## cubic nickel gold oxide Ni3AuO (space group Pm-3m, cubic)
PBEsol results
cell volume V (5 atoms): 55.43 Å³
volume per atom: 11.09 Å³